Computed values

[r2SCAN] Ag4Mo5O17 [P-1]: net spin moment = 0.0 μ_B/atom
[HSE06] Na5Nd4Si4O16F [I-4] (remark: 4f levels left out): theoretical band gap = 6.3 eV
[PBEsol] CrRu3Zn2 [P4/mmm]: E_f = 0.1 eV/atom
[r2SCAN+rVV10 shifted to the HSE06 gap] C19H11N3 [P-1]: theoretical onset energy in excess of the band gap Eg = 0.04 eV, absorption threshold for vertical transitions at α = 10 μm⁻¹ = 2.51 eV, α_dir(589 nm) = 0.00 per μm, ideal solar cell efficiency η (thickness L = 0.5 μm, direct absorption) = 10.5 %
[r2SCAN+rVV10] K8HI4Br3 [R-3m]: bromine 4p occupation number per atom = 5.8, Br 4p-band center vs. VBM (occupied states) = -2.16 eV
[r2SCAN] HfCo4B4 [P42/n]: theoretical electronic band gap Eg with SOC included = 0.00 eV
[HSE06] BaSrS2 [P4/mmm]: theoretical band gap = 3.2 eV
[r2SCAN with HSE06 band edges] pretulite (ScPO4), samarium-on-scandium substitution, at the allowed chemical potentials that minimize its formation energy: charge-state 0 formation energy (EF at the VB maximum) = 0.79 eV